DFT results

Compound	Space group	Functional	Result
Mg2SSe	P3m1	PW91	volume of the unit cell 99.53 Å³; number of atoms in the cell 4
manganese arsenide (Mn₃As₂)	Pmc2₁	DFT (r2SCAN)	unit-cell volume (10 atoms) 177.4 Å³